Computed values

trigonal CoBi2O6 (cobalt bismuth oxide) (space group P-31m)
functional: r²SCAN
E_form: -0.89 eV atom⁻¹

orthorhombic intermetallic ScZrAuZn (space group Pmm2)
functional: r²SCAN
E_form: -0.52 eV atom⁻¹

orthorhombic Cu2TiTe3 (copper titanium telluride) (space group Imm2)
functional: r²SCAN
E_form: -0.33 eV atom⁻¹

beta-sodium thiophosphate
functional: r²SCAN
E_form: -1.05 eV atom⁻¹

tetragonal intermetallic Ti3Pt2Ga (space group P4/mmm)
functional: r2SCAN+SOC
E_form: -0.81 eV atom⁻¹

orthorhombic intermetallic TiRh5 (space group Cmmm)
functional: optB88-vdW
E_form: -0.42 eV atom⁻¹

tetragonal C12H12Ag2N8Zn (space group P-421c)
functional: r2SCAN+rVV10
E_form: -0.02 eV atom⁻¹

rhombohedral CaPt5As (calcium platinum arsenide) (space group R-3)
functional: r²SCAN
E_form: -0.60 eV atom⁻¹

Ac4GeTe3 (space group Cmmm)
functional: r²SCAN
E_form: -1.65 eV atom⁻¹

cubic Ag2Ni2F7 (silver nickel fluoride) (space group Fd-3m)
functional: r2SCAN+U
E_form: -1.84 eV atom⁻¹

CuNiTe (space group C2/m)
functional: r2SCAN+rVV10
E_form: -0.06 eV atom⁻¹

tetragonal La2Lu2Si2O (space group I4/mmm)
functional: r²SCAN
E_form: -1.48 eV atom⁻¹

(NH3OH)C3H2O2N9 (space group P1)
functional: r2SCAN+rVV10
E_form: 0.00 eV atom⁻¹

orthorhombic intermetallic FeAl2 (space group Cmcm)
functional: r²SCAN
E_form: -0.19 eV atom⁻¹
measured: FeAl2 (P-1): formation enthalpy = -81.46 kJ/mol (298 K)

orthorhombic intermetallic Sc2HfNi (space group Cmcm)
functional: r²SCAN
E_form: -0.21 eV atom⁻¹

monoclinic RePtS2Se2 (space group Pm)
functional: PET-OMat-S (machine-learned potential)
remark: doubtful: it includes the strain energy of another functional's geometry
E_form: -0.18 eV atom⁻¹

monoclinic Pr2Nd3PuN6 (praseodymium neodymium plutonium nitride) (space group C2/m)
functional: r²SCAN
E_form: -1.56 eV atom⁻¹

tetragonal LuBiAl2O6 (lutetium bismuth aluminum oxide) (space group P4/mmm)
functional: GGA-PBEsol
E_form: -2.63 eV atom⁻¹

monoclinic TiVMoSnS8 (space group P2/m)
functional: rVV10
E_form: -0.83 eV atom⁻¹

hexagonal RbV3Sb5 (rubidium vanadium antimonide) (space group P6/mmm)
functional: r2SCAN+rVV10
E_form: -0.32 eV atom⁻¹

rhombohedral Tl3VF6 (thallium vanadium fluoride) (space group R-3m)
functional: r2SCAN+U
E_form: -2.47 eV atom⁻¹

double perovskite Cs2AgFeBr6
functional: r2SCAN+U+rVV10
E_form: -1.24 eV atom⁻¹

orthorhombic GeTeS (space group I212121)
functional: r2SCAN+rVV10
E_form: -0.19 eV atom⁻¹

rhombohedral SnGeSeTe (space group R3m)
functional: PET-OMat-S (machine-learned potential)
E_form: -0.26 eV atom⁻¹

Li4Tb3ErTe8 (space group R-3m)
functional: r2SCAN+rVV10
E_form: -1.52 eV atom⁻¹

tetragonal intermetallic RuCuGa2 (space group P4/mmm)
functional: MS1
E_form: -0.24 eV atom⁻¹

BaSr3Cd2Sb4 (space group Cm)
functional: SevenNet-0 (machine-learned potential)
remark: doubtful: it relaxed to a cell whose proportions differ from the given one's by over 8%
E_form: -0.86 eV atom⁻¹

orthorhombic Sr2CeO4 (distrontium cerate) (space group Pbam)
functional: r²SCAN
E_form: -3.33 eV atom⁻¹

tetragonal VMoO5 (vanadyl molybdate) (space group P4/n)
functional: HSE06+D3
remark: D3 may have made this false
E_form: -2.15 eV atom⁻¹

orthorhombic ZnPtV2O8 (zinc platinum vanadium oxide) (space group Pnnm)
functional: r2SCAN+U
E_form: -1.83 eV atom⁻¹

hexagonal intermetallic LuRe2 (space group P63/mmc)
functional: r²SCAN
E_form: -0.33 eV atom⁻¹

Sn2Sb2Te5 (space group Cm)
functional: PET-OMat-S (machine-learned potential)
E_form: -0.18 eV atom⁻¹